DFT results

- CuMn$_3$Au$_8$ in C2/m: SevenNet-0 (machine-learned potential) (remark: doubtful: the cell and its end members may not have kept one structure) Au$_2$Cu–Au$_2$Mn mixing energy (I4/mmm endmembers as reference) 3.550 meV/atom